Ti2CoSb [P21/m] by HSE06 -> conventional cell volume (Z = 2) 134.2 Å³